Computed values

Formula & Symmetry & Theory & Remark & Result \\
\hline
MgCd$_2$SSe$_2$ & #164 & r2SCAN meta-GGA & - & unit cell volume (6 atoms) 127.7 Å³ \\
Ag$_2$Pt$_3$IrSe$_8$ & #166 & r2SCAN+rVV10 & - & unit cell volume (hexagonal axes) 911.4 Å³; number of formula units Z 3 \\
LaNi$_4$Ge & #65 & MACE-MPA-0 (machine-learned potential) & - & unit cell volume (12 atoms) 178.3 Å³ \\
FeMn2Ni & P4/mmm & PET-OMat-S (machine-learned potential) & not the ground state & unit cell volume 43.39 Å³; number of atoms in the cell 4 \\
HfTi2Se4 & C2/m & r2SCAN meta-GGA & - & unit cell volume (Z = 2) 295.4 Å³ \\
La$_2$Sc$_4$In$_3$Ga$_3$ & #139 & PET-OMat-S (machine-learned potential) & - & unit cell volume 561.3 Å³; number of formula units Z 2 \\
ordered Hf$_{0.5}$Ti$_{0.5}$O$_2$ & #119 & vdW-DF-cx & - & unit cell volume 152.4 Å³; number of atoms in the cell 12 \\
GeSi$_5$C$_6$ & #156 & PET-MAD-S 1.6 (machine-learned potential) & - & unit cell volume 127.4 Å³; number of formula units Z 1; volume per atom 10.62 Å³ \\
AuSn$_2$ & #225 & HSE06 hybrid DFT & - & unit cell volume 304.8 Å³; number of atoms in the cell 12; volume per atom 25.40 Å³ \\
SrLaIr & #156 & r2SCAN meta-GGA & - & unit cell volume (3 atoms) 108.9 Å³; volume per atom 36.31 Å³ \\
VTiWSi$_6$ & #3 & PET-OMAD-S (machine-learned potential) & - & unit cell volume 118.4 Å³; number of formula units Z 1 \\
Na2SO4 & I-4 & r2SCAN meta-GGA & - & unit cell volume (Z = 2) 198.1 Å³; volume per atom 14.15 Å³ \\
sodium ferrate(VI) (Na$_2$FeO$_4$) & #63 & PET-OMat-S (machine-learned potential) & - & unit cell volume (Z = 4) 396.9 Å³; volume per atom 14.18 Å³ \\
Ti$_4$Sb$_3$ & #220 & r2SCAN meta-GGA & - & unit cell volume 549.4 Å³; number of atoms in the cell 28 \\
NbMoAlC & #164 & MS0 & - & unit cell volume (Z = 2) 110.4 Å³; volume per atom 13.80 Å³ \\
Ni$_2$SbTe$_2$ & #194 & r2SCAN+rVV10 & - & unit cell volume (Z = 2) 208.3 Å³ \\